Computed values

Na2Nb2O3S3 in R3; SevenNet-l3i5 (machine-learned potential); cell volume V (hexagonal axes, 30 atoms): 506.2 Å³
cubic ZnCaRb$_2$F$_6$ in Fm$\bar{3}$m; PBEsol; volume of the conventional unit cell (40 atoms): 619.6 Å³
cubic TiPbBa$_2$O$_6$ in Fm$\bar{3}$m; PW91; volume of the conventional unit cell: 590.0 Å³; number of atoms in the cell: 40; volume per atom: 14.75 Å³
CrTa4VB6 in P2/m; PBEsol; conventional cell volume: 131.6 Å³; number of atoms in the cell: 12
WC-type molybdenum monophosphide; r2SCAN; volume of the unit cell (2 atoms): 28.83 Å³
rhombohedral CuTcF$_6$ in R$\bar{3}$; PET-MAD-S 1.6 (machine-learned potential); conventional cell volume (hexagonal axes): 290.5 Å³; number of formula units Z: 3
monoclinic CuY$_6$Cs$_5$Se$_{12}$ in P2$_1$/m; r²SCAN+rVV10; unit cell volume (48 atoms): 1458 Å³; volume per atom: 30.38 Å³
tetragonal CuYF$_4$ in I4$_1$/a; r2SCAN; cell volume (24 atoms): 315.4 Å³
rock-salt CsH in Fm-3m; r2SCAN; unit cell volume: 260.3 Å³; number of atoms in the cell: 8; volume per atom: 32.54 Å³
FeMnSrP₂ in I4̄m2; r2SCAN; conventional cell volume (Z = 2): 185.7 Å³; volume per atom: 18.57 Å³
orthorhombic ZrLi$_2$Cs$_2$Se$_4$ in C222; vdW-DF2; unit cell volume: 617.1 Å³; number of atoms in the cell: 18
Li2Sc3Pd3 in P4mm; PBE; cell volume V: 145.5 Å³; number of atoms in the cell: 8
trigonal AlGa$_3$In$_2$N$_6$ in P3m1; GFN1-xTB (tight binding); volume of the conventional unit cell: 170.2 Å³; number of formula units Z: 1
cubic Cu$_2$Si in Fm$\bar{3}$m; vdW-DF3-opt1; volume of the conventional unit cell (Z = 4): 163.7 Å³
anatase TiO2 in I41/amd; SCAN; volume of the unit cell (12 atoms): 137.0 Å³
ThCr2B6 in Immm; r2SCAN; unit cell volume: 169.7 Å³; number of atoms in the cell: 18; volume per atom: 9.430 Å³
RbWN2F in P4/mmm; r2SCAN; unit cell volume (5 atoms): 68.68 Å³; volume per atom: 13.74 Å³
tetragonal In$_4$Zn$_2$Ti$_5$Zr in I4mm; r²SCAN+SOC; volume of the conventional unit cell: 436.9 Å³; number of atoms in the cell: 24
monoclinic IrSrBa$_2$O$_6$ in C2/m; PBE; unit cell volume: 320.2 Å³; number of atoms in the cell: 20; volume per atom: 16.01 Å³
rhombohedral InB$_4$P$_3$As$_2$ in R3m; r²SCAN+rVV10; unit cell volume (hexagonal axes, 30 atoms): 444.9 Å³; volume per atom: 14.83 Å³
RbMg2AsSe in I-4m2; PET-OMAD-S+D3(BJ) (machine-learned potential); unit cell volume: 306.5 Å³; number of atoms in the cell: 10
Re23OsAl24Si24 in Amm2; r2SCAN; cell volume (144 atoms): 1935 Å³
tetragonal W$_3$Ti$_2$V in P4/mmm; MACE-MPA-0 (machine-learned potential); conventional cell volume (6 atoms): 93.15 Å³
monoclinic Sn (elemental tin) in C2/m; PBE; volume of the unit cell (40 atoms): 1438 Å³